{"compound": "niobium iron phosphide NbFeP", "space_group": "Pnma, No. 62", "method": "r2SCAN meta-GGA", "Nb 4d partial density of states at the Fermi level per eV per Nb atom": 0.29, "Fe 3d partial density of states at the Fermi level per eV per Fe atom": 0.42, "P 3p partial density of states at the Fermi level per eV per P atom": 0.024}
{"compound": "intermetallic Sr8ZnBi5", "space_group": "I-4, No. 82", "system": "neutral interstitial hydrogen atom, supercell of 28 atoms", "method": "optPBE-vdW", "near-Fermi-level density of states (DOS, window half-width ≈ 0.4 eV) [states/eV per atom]": 0.332}
{"compound": "ordered Ba0.5Sr0.5V2N4", "space_group": "P-31m, No. 162", "method": "r2SCAN shifted to the HSE06 gap", "computed offset of the absorption onset above the band gap [eV]": 0.10, "direct absorption onset at α = 10 μm⁻¹ [eV]": 2.71, "linear absorption coefficient (direct transitions, 589 nm) [per μm]": 0.00, "ideal PCE at 0.5 μm absorber thickness (direct transitions only) [%]": 12.8}
{"compound": "RhSF", "space_group": "P3m1", "system": "P on S's site", "method": "r2SCAN+rVV10 with HSE06 band edges", "charge-state transition level (0/+) referenced to the VBM [eV]": 0.36, "charge-state transition level (0/+) under the CBM [eV]": 1.68, "charge-state transition level (−/0) referenced to the VBM [eV]": 1.07, "charge-state transition level (−/0) under the CBM [eV]": 0.98}
{"compound": "manganese palladium oxide Mn2PdO6", "space_group": "P-31m, No. 162", "method": "r2SCAN+U+rVV10", "unsigned quadrupole coupling constant (QCC) of O [MHz]": 3.86, "frequency of the uppermost O NQR line [MHz]": 1.05}
{"compound": "SrTe(100)/Ge(111)", "method": "r2SCAN+rVV10", "W_sep [J m-2]": 0.796, "shortest nearest-neighbour distance across the interface [Å]": 2.85, "interface dipole (ID) [eV]": -1.72}
{"compound": "CaRhSn3", "space_group": "I4mm", "method": "DFT-LDA", "volume [A^3/atom]": 24}
{"compound": "magnesium aluminum germanide Mg16Al12Ge", "space_group": "R3m, No. 160", "method": "r2SCAN meta-GGA", "V_zz at the Ge nucleus [×10²¹ V/m²]": -9.02, "EFG asymmetry (Ge)": 0.00, "unsigned quadrupole coupling constant (QCC) of Ge [MHz]": 42.8, "frequency of the uppermost Ge NQR line [MHz]": 7.13}
{"compound": "YNiB2", "space_group": "Amm2", "system": "at 6 GPa", "method": "GGA-PBEsol", "near-Fermi-level density of states (DOS, window half-width ≈ 0.2 eV) [states/eV per atom]": 0.680, "average Fermi velocity [10⁵ m/s]": 2.598}
{"compound": "intermetallic Sr2Ir4ZnGa3", "space_group": "P-4m2, No. 115", "method": "r2SCAN meta-GGA", "ħω_p [eV]": 3.26, "root-mean-square Fermi velocity [×10⁵ m/s]": 4.63, "electrical resistivity times electron MFP [×10⁻¹⁶ Ω m²]": 23.8, "minimum plasma energy ħω_p [eV]": 2.18, "maximum plasma energy ħω_p [eV]": 3.69, "resistivity–mean free path product along the best axis [×10⁻¹⁶ Ω m²]": 19.3}
{"compound": "Sc2GeSb2Te7", "space_group": "P-3m1, No. 164", "method": "r2SCAN+rVV10", "a-axis length [Å]": 4.202, "cell parameter along the c axis [Å]": 24.16, "density [g cm⁻³]": 5.840, "mean nearest-neighbour distance [Å]": 2.947}
{"compound": "intermetallic Mg4ZnGa", "space_group": "R-3m, No. 166", "method": "r2SCAN meta-GGA", "ħω_p [eV]": 6.24, "root-mean-square Fermi velocity [×10⁵ m/s]": 8.90, "electrical resistivity times electron MFP [×10⁻¹⁶ Ω m²]": 11.8, "minimum plasma energy ħω_p [eV]": 5.92, "maximum plasma energy ħω_p [eV]": 6.40, "resistivity–mean free path product along the best axis [×10⁻¹⁶ Ω m²]": 11.0}
{"compound": "intermetallic Ag2ZnBi", "space_group": "P4/mmm, No. 123", "method": "r2SCAN meta-GGA", "remark": "metallic, and in good metals electrons carry most of the heat", "ratio of bulk modulus to shear modulus": 4.49, "longitudinal sound velocity [km/s]": 3.11, "transverse acoustic velocity [km/s]": 1.29, "v_m [km/s]": 1.46, "Debye characteristic temperature [K]": 160, "minimal lattice thermal conductivity (k_min) [W/m-K]": 0.43}
{"compound": "Zr2TiAl", "space_group": "Fm-3m", "method": "r2SCAN meta-GGA", "σ_abs/V for a small spherical nanoparticle in water at λ = 400–700 nm [μm²/μm³]": 11, "σ_abs/V for a small spherical nanoparticle in water at λ = 700–1350 nm [μm²/μm³]": 4.9}
{"compound": "ScxMn1−xS (x = 0.5)", "space_group": "Fm-3m, No. 225", "system": "statistically disordered mixed crystal", "method": "r2SCAN meta-GGA", "average sphere-integrated spin moment magnitude per Mn atom [Bohr magnetons]": 4.20, "average sphere-integrated spin moment magnitude per Sc atom [Bohr magnetons]": 0.07}
{"compound": "magnesium iron iridium oxide Mg2FeIrO6", "space_group": "R3, No. 146", "method": "r2SCAN+U", "density of states at the Fermi level [per eV per atom]": 0.081}
{"compound": "intermetallic PdAu3In3Sn3", "space_group": "P3m1, No. 156", "method": "r2SCAN meta-GGA", "ħω_p (intraband, unscreened) [eV]": 6.06, "minimum Drude plasma frequency over polarization directions [eV]": 3.96, "lowest plasmon excitation energy [eV]": 12.24, "−Re(ε)/Im(ε) at a wavelength of 633 nm": 0.67, "solar absorptivity of the opaque material [%]": 25, "luminous transmittance T_lum for a 10 nm thin film [%]": 17}
{"compound": "Ca2Ti3O8", "space_group": "C2/m", "system": "Li on Ca's site, in the growth that favours it most", "method": "r2SCAN with HSE06 band edges", "formation energy (charge +2, Fermi level at VBM) [eV]": 0.20, "formation energy (charge +1, Fermi level at VBM) [eV]": 1.01, "formation energy (charge -1, Fermi level at VBM) [eV]": 3.05}
{"compound": "intermetallic Ni2IrPt", "space_group": "P4/mmm, No. 123", "method": "r2SCAN meta-GGA", "density of states at the Fermi level [per eV per atom]": 0.76}
{"compound": "mercury zinc telluride Hg3Zn4Te7", "space_group": "I-4m2, No. 119", "method": "HSE06 hybrid DFT", "computed E_g^dir [eV]": 1.061}
{"compound": "barium calcium telluride BaCa5Te6", "space_group": "C2/m, No. 12", "system": "calcium interstitial", "method": "DD-RSH-CAM", "remark": "further charges may be stable", "charge-state transition level (+/2+) referenced to the VBM [eV]": 2.54, "charge-state transition level (+/2+) under the CBM [eV]": 0.14, "charge-state transition level (0/+) referenced to the VBM [eV]": 2.65, "charge-state transition level (0/+) under the CBM [eV]": 0.04}
{"compound": "intermetallic Au3Cu5", "space_group": "Cmmm, No. 65", "system": "(001) biaxial strain, ε = +1.2%", "method": "MACE-MPA-0 (machine-learned potential)", "softest optical mode frequency at q = 0 (negative if unstable) [cm^-1]": 61.07}
{"compound": "C54 TiSi2", "method": "SCAN+rVV10", "near-Fermi-level density of states (DOS, window half-width ≈ 0.2 eV) [states/eV per atom]": 0.346}
{"compound": "Fe5O2F8", "space_group": "P21/c, No. 14", "method": "r2SCAN+U", "N_v at room temperature [per cm³]": 1.3e+21, "energy separation to the next valence band of the same spin [eV]": 0.00, "absolute VBM↑–VBM↓ separation [eV]": 0.80}
{"compound": "intermetallic BaRuAl3", "space_group": "Pm-3m, No. 221", "method": "r2SCAN meta-GGA", "elastic constant C11 [GPa]": 204, "elastic constant C12 [GPa]": 16.2, "elastic constant C44 [GPa]": 36.4}
{"compound": "intermetallic MgTaCo4Ga2", "space_group": "P4/mmm, No. 123", "system": "ε_[110] = +1.5%, uniaxial", "method": "PBEsol+DMFT", "long-time d-shell moment in the paramagnet (maximum over sites) [Bohr magnetons]": 0.289, "largest equal-time local magnetic moment of any d shell [Bohr magnetons]": 1.400, "effective mass enhancement": 1.579}
{"compound": "magnesium scandium hafnium nitride MgSc2HfN4", "space_group": "P2/m, No. 10", "system": "hole transport", "method": "r2SCAN + spin-orbit coupling", "remark": "The undoped crystal's own electrons and holes change the coefficient by 10 μV/K or more up to 10¹⁸ per cm³ at 300 K, up to 10²⁰ at 600 K and up to 10²⁰ at 900 K, and the second set's often at heavier doping and lower temperature too. Those values, of which some even have their sign reversed, hang on the gap, and on giving electrons and holes the same relaxation time. r2SCAN usually makes a gap too narrow. HSE06 gives these bands a gap of 0.72 eV", "peak τ-scaled power factor σS²/τ at room temperature [×10¹⁰ W/(m K² s)]": 8.6, "peak τ-scaled power factor σS²/τ at 600 K [×10¹⁰ W/(m K² s)]": 26, "peak τ-scaled power factor σS²/τ at 900 K [×10¹⁰ W/(m K² s)]": 48}
{"compound": "silver platinum sulfide AgPt2S3", "space_group": "P-3m1, No. 164", "method": "r2SCAN meta-GGA", "volume [A^3/atom]": 19}
{"compound": "sodium silver cobalt bromide NaAgCoBr4", "space_group": "I-4, No. 82", "method": "r2SCAN+U+rVV10", "N_v at room temperature [per cm³]": 6.2e+19, "energy separation to the next valence band of the same spin [eV]": 0.54, "absolute VBM↑–VBM↓ separation [eV]": 0.06}
{"compound": "Ru2NiSn3", "space_group": "Cmmm", "method": "HSE06 hybrid DFT", "computed VBM–CBM gap [eV]": 0.0}
{"compound": "sodium nickel tin fluoride Na2NiSnF8", "space_group": "Cmmm, No. 65", "method": "r2SCAN+U", "Ni–F nearest-neighbor distance [Å]": 1.89, "Sn–F nearest-neighbor distance [Å]": 1.96, "Na–F nearest-neighbor distance [Å]": 2.18}
{"compound": "C6H3Cl3", "space_group": "C2/c", "method": "rVV10", "volume [A^3/atom]": 14}